Calculated properties

Task: estimate the PBE result for BiO6Pb2Sc [Fm-3m].
Answer: unit cell volume 583.2 Å³ and number of formula units Z 4

Task: estimate the r²SCAN result for CReTc2 [P-6m2].
Answer: unit cell volume 48.56 Å³ and number of formula units Z 1

Task: estimate the HSE06 result for CaZnOS [P63mc].
Answer: cell volume V 139.7 Å³, number of formula units Z 2 and volume per atom 17.46 Å³

Task: estimate the MACE-MPA-0 (machine-learned potential) result for CdS2Sn [R-3m].
Answer: unit cell volume (hexagonal axes) 275.4 Å³ and number of formula units Z 3

Task: estimate the rev-vdW-DF2 result for S7SeSn3Ti [Pm].
Answer: cell volume (12 atoms) 271.0 Å³

Q: What does PBEsol give for post-perovskite CaIrO3 (remark: doubtful)?
A: The unit cell volume (Z = 4) is 222.6 Å³.

Q: What does PBE give for NbO4Ti [Cmmm]?
A: The volume of the unit cell (Z = 2) is 136.2 Å³ and the volume per atom is 11.35 Å³.

Q: What does PBE give for Re3RuTi4 [Im-3m]?
A: The unit cell volume is 240.3 Å³ and the number of atoms in the cell is 16.

Task: estimate the rVV10 result for InPS3 [C2/m].
Answer: conventional cell volume (20 atoms) 449.8 Å³

Q: What does PBEsol give for NiPdSn2 [P-3m1]?
A: The unit-cell volume is 72.88 Å³, the number of atoms in the cell is 4 and the volume per atom is 18.22 Å³.

Q: What does PBEsol give for InMnPtTi [F-43m] (remark: doubtful)?
A: The unit cell volume is 248.8 Å³, the number of atoms in the cell is 16 and the volume per atom is 15.55 Å³.

Q: What does RPBE+U give for AlCuO2 [P4mm]?
A: The volume of the conventional unit cell (Z = 1) is 44.93 Å³ and the volume per atom is 11.23 Å³.

Q: What does LDA give for HgMg2S2Se [P3m1]?
A: The volume of the unit cell (Z = 1) is 145.9 Å³.

Q: What does LAK give for NaCl-type LaN?
A: The volume of the conventional unit cell is 153.4 Å³ and the number of formula units Z is 4.

Q: What does HSE06 give for Cu4InLa [F-43m]?
A: The cell volume V is 409.9 Å³ and the number of atoms in the cell is 24.

Q: What does r²SCAN give for Ag2Ir2La5 [Cmce]?
A: The unit cell volume (Z = 4) is 1006 Å³.

Q: What does r2SCAN+rVV10 give for Cs2BaPbF6 [P21/c]?
A: The cell volume V (Z = 2) is 458.8 Å³ and the volume per atom is 22.94 Å³.

Q: What does r2SCAN+rVV10 give for DySiO [R-3m]?
A: The volume of the conventional unit cell (hexagonal axes) is 305.8 Å³ and the number of atoms in the cell is 18.

Q: What does r2SCAN+rVV10 give for MgAlF5·2H2O [Imma]?
A: The unit cell volume (52 atoms) is 470.1 Å³.

Q: What does r²SCAN give for Ga3Ge2IrSc3 [P-62m]?
A: The unit cell volume is 156.2 Å³, the number of atoms in the cell is 9 and the volume per atom is 17.35 Å³.

Task: estimate the r²SCAN result for BaLa5Sn3 [P63/mcm].
Answer: unit-cell volume 603.0 Å³ and number of formula units Z 2

Q: What does PBEsol give for GaIn2Sb3 [P3m1]?
A: The unit cell volume is 195.8 Å³ and the number of formula units Z is 1.

Q: What does r²SCAN give for FeMnV2 [Fm-3m]?
A: The unit cell volume (Z = 4) is 211.8 Å³.

Task: estimate the PBEsol result for In2La3Zn [P4/mmm].
Answer: conventional cell volume 167.8 Å³, number of atoms in the cell 6 and volume per atom 27.96 Å³